{"formula": "AuCu3-type YPt₃", "xc": "r2SCAN meta-GGA", "mean Bader basin volume (Y) [Å³]": 12.1, "mean Bader basin volume (Pt) [Å³]": 18.9}
{"formula": "C₁₂H₁₄N₂O", "sg": "P2₁", "xc": "r2SCAN+rVV10", "volume [Å³/atom]": 9.0}
{"formula": "Ti₃Ta₂Nb₇", "sg": "Immm", "xc": "r2SCAN meta-GGA", "resistivity times mean free path along worst axis [×10⁻¹⁶ Ω m²]": 10.2}
{"formula": "Sr₃LaMnCrO₈", "sg": "Amm2", "case": "at 600 K", "xc": "r2SCAN+U", "lattice thermal conductivity (a) [W/(m K)]": 3.2, "lattice thermal conductivity (b) [W/(m K)]": 3.2, "lattice thermal conductivity (c) [W/(m K)]": 2.7}
{"formula": "RbCuHfTeS₂", "sg": "Cmcm", "xc": "r2SCAN+rVV10", "theoretical least direct gap [eV]": 0.07, "theoretical band gap with spin-orbit coupling [eV]": 0.00}
{"formula": "RbHoO₂", "sg": "R-3m", "case": "at 600 K", "xc": "r2SCAN meta-GGA", "median speed (heat carriers along the best direction) [km/s]": 1.9, "median lifetime (heat carriers along the best direction) [ps]": 3.4}
{"formula": "P63/mmc YSF(0001) on I4/mmm KAgO(110)", "xc": "r2SCAN+rVV10 with HSE06 band edges", "valence offset (film less substrate) [eV]": 1.20, "conduction offset (film less substrate) [eV]": 1.77}
{"formula": "Ca₃Y₃Ni₄", "sg": "Amm2", "xc": "r2SCAN meta-GGA", "interband ε2 (3 eV)": 10, "interband ε2 (5 eV)": 3.0}
{"formula": "AgSbF₆", "sg": "Ia-3", "case": "hydrogen in an interstitial position", "xc": "DD-RSH-CAM", "transition level above valence band (+1/-1) [eV]": 5.48, "transition level below conduction band (+1/-1) [eV]": 1.86}
{"formula": "Sc2O2S", "sg": "P63/mmc", "xc": "r2SCAN meta-GGA", "bulk modulus [GPa]": 151}
{"formula": "TiSn(BO₃)₂", "sg": "R-3", "xc": "r2SCAN meta-GGA", "electron density of states mass [m_e]": 12, "effective density of conduction states at 300 K [per cm³]": 1e+21, "distance to the next conduction band [eV]": 0.01, "hole mass [m_e]": 1.3, "hole density of states mass [m_e]": 4.4, "effective density of valence states at 300 K [per cm³]": 2.3e+20}
{"formula": "CdSn2O2Br2", "sg": "C2/m", "case": "sheet, 2 layers", "xc": "HSE12s", "surface electron affinity [eV]": 3.41}
{"formula": "CaMgGeO₄", "sg": "Pnma", "xc": "r2SCAN meta-GGA", "hole mass (along b) [m_e]": 3.2, "hole mass (along a) [m_e]": 4.3, "hole mass (along c) [m_e]": 7.3}
{"formula": "Mn₂FeGa (101) surface", "sg": "P4/mmm", "xc": "r2SCAN meta-GGA", "surface energy [J/m2]": 1.95}
{"formula": "NiPtZn₂", "sg": "I4/mmm", "xc": "r2SCAN meta-GGA", "states at Fermi level with spin-orbit coupling [per eV per atom]": 0.29, "cohesive energy with spin-orbit coupling [eV/atom]": 3.60}
{"formula": "Fe3Ga", "sg": "Pm-3n", "xc": "r2SCAN meta-GGA", "elastic constant (C11) [GPa]": 329, "elastic constant (C12) [GPa]": 51.3, "elastic constant (C44) [GPa]": 22.1}
{"formula": "Ca₄YSe₅", "sg": "I4/m", "xc": "r2SCAN+rVV10", "states at the Fermi level [per eV per atom]": 0.25}
{"formula": "LaScRuSi2", "sg": "I-4m2", "xc": "r2SCAN meta-GGA", "resistivity times mean free path along worst axis [×10⁻¹⁶ Ω m²]": 27.9}
{"formula": "Sr₃NiIrO₆", "sg": "R-3c", "xc": "r2SCAN+U", "bulk over shear modulus": 2.10, "longitudinal sound speed [km/s]": 5.37, "transverse sound speed [km/s]": 2.90, "mean sound speed [km/s]": 3.24, "Debye temperature [K]": 405, "minimum lattice thermal conductivity [W/(m K)]": 1.1}
{"formula": "(Y₀.₈₉₆Sc₀.₁₀₄)₂O₃", "sg": "Ia-3", "case": "randomly substituted solid solution", "xc": "r2SCAN meta-GGA", "mixing energy [meV/atom]": 11.8, "interaction parameter [eV per shared site]": 0.315, "density [g/cm³]": 4.93, "volume above Vegard's law [%]": 0.0}
{"formula": "Ta4NbS8", "sg": "P63/mmc", "xc": "r2SCAN meta-GGA", "states at Fermi level with spin-orbit coupling [per eV per atom]": 0.29, "cohesive energy with spin-orbit coupling [eV/atom]": 5.88}
{"formula": "C6H4Ag2N2O5", "sg": "P21/c", "case": "C vacancy, site 4e at 0.37 0.16 0.28, in equilibrium with the phases into which the crystal would decompose", "xc": "r2SCAN+rVV10 with HSE06 band edges", "remark": "Its formation energy is below zero at every Fermi level, so either the crystal takes up this defect in bulk, or a competing phase that would limit it isn't listed", "formation energy with Fermi level in mid gap [eV]": -0.17}
{"formula": "Na₂Tl₂PtO₆", "sg": "C2/m", "xc": "r2SCAN meta-GGA", "energy above hull [meV/atom]": 35, "cohesive energy [eV/atom]": 3.73, "density [g/cm³]": 8.00, "formation energy with spin-orbit coupling [eV/atom]": -1.075}
{"formula": "Mg₄Pt₃", "sg": "R-3m", "xc": "r2SCAN meta-GGA", "reflectance (450 nm) [%]": 64, "reflectance (550 nm) [%]": 63, "reflectance (633 nm) [%]": 66, "reflectance (650 nm) [%]": 66}
{"formula": "SrNb₄O₆", "sg": "P4/mmm", "xc": "r2SCAN meta-GGA", "shear modulus [GPa]": 114, "Young's modulus [GPa]": 288, "Poisson ratio": 0.26, "density [g/cm³]": 6.54, "hydrostatic bulk modulus [GPa]": 200, "universal anisotropy index": 0.53}
{"formula": "FeIr₃", "sg": "Pm-3m", "xc": "r2SCAN meta-GGA", "strongest Raman line efficiency [×10⁻⁹ per cm per sr]": 0, "total Raman efficiency [×10⁻⁹ per cm per sr]": 0}
{"formula": "Y2Pd5Pt", "sg": "Pbam", "xc": "r2SCAN meta-GGA", "mean Bader charge (Y) [e]": 1.75, "mean Bader charge (Pd) [e]": -0.52, "mean Bader charge (Pt) [e]": -0.89}
{"formula": "Al₄PAs₃ (11-20) surface", "sg": "P3m1", "case": "9.9 Å film", "xc": "DFT (PBEsol)", "surface electron affinity [eV]": 3.99}
{"formula": "ScV2O6", "sg": "Cm", "xc": "r2SCAN+U", "mean on site force constant (Sc) [N/m]": 202, "mean on site force constant (V) [N/m]": 494, "mean on site force constant (O) [N/m]": 234}
{"formula": "GaAlP₂", "sg": "P-4m2", "xc": "r2SCAN shifted to the HSE06 gap", "theoretical onset above band gap [eV]": 0.35, "onset of direct absorption at 10 per μm [eV]": 3.63, "direct absorption at 589 nm [per μm]": 0.00, "efficiency of an ideal solar cell 0.5 μm thick by direct absorption [%]": 8.9}
{"formula": "TiNb₃C₂N₂ (100) surface", "sg": "I4/mmm", "case": "8.8 Å film", "xc": "HSE06 hybrid DFT", "work function [eV]": 3.25}
{"formula": "Mg₄TiN₄", "sg": "P-1", "xc": "r2SCAN meta-GGA", "magnetic moment [μB/atom]": 0.00}